First-principles data

Within PBEsol, Ba2Ni3PdP8 [P-4m2] is found to have a density of states within about 0.4 eV of the Fermi level of 0.362 states/eV per atom.
A neutral C interstitial in monoclinic CGe₅Sn₂ [Pm] (32-atom simulation cell) was studied in vdW-DF2, where its density of states within about 0.4 eV of the Fermi level equals 0.185 states/eV per atom.
orthorhombic GaGeSrZn₂ [Fmm2] was studied in HSE06, where its density of states within about 0.4 eV of the Fermi level equals 0.194 states/eV per atom.
Within HSE06, a Na-on-Cu substitution in L12 AuCu₃ (substituted fraction x = 1/24) is found to have a density of states within about 0.4 eV of the Fermi level of 0.238 states/eV per atom.
Within HISS, BaAuZn2Ga [I4mm] is found to have a density of states within about 0.4 eV of the Fermi level of 0.384 states/eV per atom.
Within r2SCAN, a P-on-C substitution in orthorhombic B₂CSc [Pmma] (substituted fraction x = 1/8) is found to have a density of states within about 0.4 eV of the Fermi level of 0.221 states/eV per atom.
orthorhombic Ge₂HfNbTa₂ [Cmcm] (pressurized to 10 GPa) was studied in BEEF-vdW, where its density of states within about 0.4 eV of the Fermi level equals 0.464 states/eV per atom.
Within rev-vdW-DF2, trigonal Hf₃S₅Te₃Zr [P3m1] ((0001)-plane biaxial strain: +2.4%) is found to have a density of states within about 0.4 eV of the Fermi level of 0.279 states/eV per atom, an energy relative to the unstrained cell of 10.70 meV/atom and a mean in-plane stress, positive in tension of 2.833 GPa.